DFT (r2SCAN) predicts that La2Zr2BiPb (Imma) has a density of states within about 0.4 eV of the Fermi level of 0.998 states/eV per atom, a highest zone-centre vibration of the computed cell of 191.1 cm⁻¹ and an energy of mixing from LaZrBi and LaZrPb in the P4/nmm structure of -4.393 meV/atom.
DFT (r2SCAN) predicts that Nb8Rh (I4/mmm) has a density of states within about 0.4 eV of the Fermi level of 0.872 states/eV per atom.
DFT (r2SCAN) gives In4Pd6SnPb (C2/m) (biaxial ε∥ = -0.5%, (100) plane) a density of states within about 0.4 eV of the Fermi level of 0.297 states/eV per atom, an energy relative to the unstrained cell of 0.425 meV/atom and a mean in-plane stress, positive in tension of -0.726 GPa.
r2SCAN+rVV10 predicts that vanadium incorporated on the Fe sublattice (8-fold site) in η-Fe5Si3 (1-in-20 replacement) has a density of states within about 0.4 eV of the Fermi level of 0.681 states/eV per atom, a spin polarisation near the Fermi level of -55.95 %, a net spin moment of the cell of 36.71 μB and a largest spin moment on one atom of 2.369 μB.
DFT (PBEsol) gives Ag4In3SbO4S4 (I4mm) a density of states within about 0.4 eV of the Fermi level of 0.275 states/eV per atom.
hybrid DFT (HSE06) gives ordered ZrSe1.6Te0.4 (P3m1) a density of states within about 0.4 eV of the Fermi level of 0.143 states/eV per atom.
DFT (PBEsol) gives a neutral O interstitial defect (O_i) in TaMo (P4/nmm) (periodic cell with 32 atoms) a density of states within about 0.4 eV of the Fermi level of 0.640 states/eV per atom.
MVS predicts that CrPt3 (I4/mmm) (AFM stacking of FM (110) layers) has a density of states within about 0.4 eV of the Fermi level of 0.985 states/eV per atom and a largest spin moment on one atom of 3.389 μB. In experiments on CrPt3 (Pm-3m), the ordered moment is 2.22 μB (for Cr, 300 K, ordered alloy).
DFT (PBEsol) predicts that Cl incorporated on the F sublattice (ClF) in PdNF (P-1) (1-in-12 replacement) has a density of states within about 0.4 eV of the Fermi level of 0.301 states/eV per atom.
DFT (PBEsol) predicts that a neutral Al vacancy (VAl) in Sc6Al2CN (Fm-3m) (periodic cell with 40 atoms) has a density of states within about 0.4 eV of the Fermi level of 0.584 states/eV per atom.
r2SCAN+D3(BJ) gives CaCu2Sn2 (C2/m) a density of states within about 0.4 eV of the Fermi level of 0.338 states/eV per atom.
SCAN+rVV10 predicts that AuPbSb (F-43m) (remark: doubtful) has a density of states within about 0.4 eV of the Fermi level of 0.290 states/eV per atom.
LAK gives Ta2VN3 (R32) a density of states within about 0.4 eV of the Fermi level of 0.055 states/eV per atom and an energy of mixing from TaN and VN in the P-6m2 structure of 8.402 meV/atom.
mBEEF gives La26As13Te11Br2 (P1) (large pair separation) a density of states within about 0.4 eV of the Fermi level of 0.515 states/eV per atom.
DFT (r2SCAN) predicts that HfZr5S6 (P-62m) has a density of states within about 0.4 eV of the Fermi level of 0.375 states/eV per atom, a shear modulus (Hill average) of 56.61 GPa, a Young's modulus (Hill average) of 147.4 GPa, an elastic constant C11 of 178.5 GPa, an elastic constant C12 of 103.0 GPa and an elastic constant C13 of 81.92 GPa.
HSEsol gives WTa3Se8 (P-6m2) a density of states within about 0.4 eV of the Fermi level of 0.395 states/eV per atom.